DFT results

Q: What does HSE06 with independent particles, at long wavelengths give for SnMnF6 (space group R-3, #148)?
A: The HSE06 independent-particle birefringence in the long-wavelength limit is 0.001 and the static refractive index (HSE06, independent-particle approximation) is 1.40.